orthorhombic GaB4N4Sb (#44)
functional: r²SCAN
unit cell volume: 186.2 Å³
number of formula units Z: 2
volume per atom: 9.308 Å³

tetragonal Au2MnGeS4 (#82)
functional: r2SCAN+rVV10
unit cell volume (16 atoms): 340.7 Å³

omega-titanium
functional: GGA-PBEsol
unit cell volume: 49.17 Å³
number of atoms in the cell: 3

monoclinic strontium hexaborate (#8)
functional: r2SCAN+rVV10
unit cell volume: 488.9 Å³
number of atoms in the cell: 34

tetragonal Pt2Sn (#139)
functional: SevenNet-l3i5 (machine-learned potential)
unit cell volume (Z = 2): 119.0 Å³

tetragonal Ga4SiGeSe2 (#82)
functional: HISS
unit cell volume: 370.8 Å³
number of formula units Z: 2

tetragonal Zr3TiPt4Pd8 (#139)
functional: EAM (force field)
unit cell volume: 537.6 Å³
number of formula units Z: 2

monoclinic AgSbS16F6 (#15)
functional: LDA
unit cell volume: 1866 Å³
number of atoms in the cell: 96

hexagonal LaRhP (#194)
functional: r²SCAN
unit cell volume (6 atoms): 123.9 Å³
volume per atom: 20.64 Å³

tetragonal Ti3Ga (#139)
functional: GGA-PBEsol
unit cell volume (Z = 2): 126.4 Å³
volume per atom: 15.80 Å³

monoclinic bismuth arsenate (#14)
functional: SevenNet-0 (machine-learned potential)
unit cell volume: 337.2 Å³
number of atoms in the cell: 24
volume per atom: 14.05 Å³

orthorhombic Sr3CaO4 (#65)
functional: GGA-PBEsol
unit cell volume (16 atoms): 257.7 Å³

Li2ClBr (I-42d)
functional: r2SCAN+D3(BJ)-ATM
unit cell volume (16 atoms): 354.2 Å³

In4TeSeS2 (P3m1)
functional: r2SCAN+D3(BJ)+SOC
unit cell volume (8 atoms): 235.0 Å³

orthorhombic cobalt monoboride (#62)
functional: rev-vdW-DF2
unit cell volume (8 atoms): 61.36 Å³

LiScO2 (I41/amd)
functional: LDA
unit cell volume: 155.0 Å³
number of formula units Z: 4

Sn2SiGeO8 (Immm)
functional: GGA-PBEsol
unit cell volume: 248.8 Å³
number of atoms in the cell: 24

hexagonal close-packed nickel
functional: EAM (force field)
unit cell volume (2 atoms): 21.98 Å³

LiTl3Zr2Se6 (C2/m)
functional: r2SCAN+rVV10
unit cell volume: 616.3 Å³
number of atoms in the cell: 24
volume per atom: 25.68 Å³

orthorhombic vanadium arsenide (#63)
functional: r²SCAN
unit cell volume (Z = 4): 130.9 Å³

BaSr2TaN3 (Amm2)
functional: GGA-PBEsol
unit cell volume (28 atoms): 578.6 Å³

Ga2GeS (I-42d)
functional: HSE
unit cell volume (16 atoms): 356.8 Å³

ferroelectric lithium tantalate (#161)
functional: optB88-vdW
unit cell volume (hexagonal axes, 30 atoms): 320.1 Å³

trigonal PdAuPtSn2 (#156)
functional: LDA
unit cell volume: 95.04 Å³
number of formula units Z: 1

hexagonal Er2FeOs3 (#194)
functional: r²SCAN
unit cell volume (12 atoms): 206.9 Å³

hexagonal mercury sulfide (#194)
functional: MACE-MPA-0 (machine-learned potential)
unit cell volume: 88.16 Å³
number of formula units Z: 2

tetragonal Ba2HfSe2S2 (#139)
functional: rev-vdW-DF2
unit cell volume: 398.4 Å³
number of atoms in the cell: 14

cubic hafnia (#225)
functional: GGA-PBE
unit cell volume (Z = 4): 129.3 Å³
volume per atom: 10.78 Å³

cubic SrPbCrNbO6 (#216)
functional: GGA-PBEsol
unit cell volume: 485.9 Å³
number of atoms in the cell: 40

NbRuCo4 (F-43m)
functional: rMS-RPBEl
unit cell volume: 293.1 Å³
number of atoms in the cell: 24

tetragonal Ti4TaAl5 (#123)
functional: EAM (force field)
remark: doubtful: it relaxed to a cell whose proportions differ from the given one's by over 8%
unit cell volume (Z = 1): 174.6 Å³

cubic MgPd3H (#221)
functional: r²SCAN
unit cell volume: 63.50 Å³
number of atoms in the cell: 5